{"formula": "Sn2GaSb", "sg": "I-42d", "xc": "Boltzmann equation in r²SCAN+rVV10", "coherence fraction κC/(κP + κC) at room temperature from r2SCAN BTE calculations [%]": 1.23, "average relative linewidth ⟨Γ/ω⟩ at room temperature from the r2SCAN phonon Boltzmann equation [%]": 0.91}
{"formula": "Sr2MnHfSe5", "sg": "Cmc21", "xc": "r²SCAN+rVV10", "convex hull distance ΔE_hull [meV per atom]": 29, "cohesive energy per atom [eV/atom]": 4.82, "D_calc [g/cm^3]": 5.74, "E_form (SOC) [eV/atom]": -1.752}